Calculated properties

Nb3NiAl3Ge2 in P-62m | r2SCAN meta-GGA | dip position in the reflection spectrum: 610 nm | reflectivity at the bottom of the spectral dip: 48 %
orthorhombic Ag2BrF2 in Immm | r2SCAN meta-GGA | σ_abs/V for a small spherical nanoparticle in water at λ = 400–700 nm: 35 μm²/μm³ | σ_abs/V for a small spherical nanoparticle in water at λ = 700–1350 nm: 4.3 μm²/μm³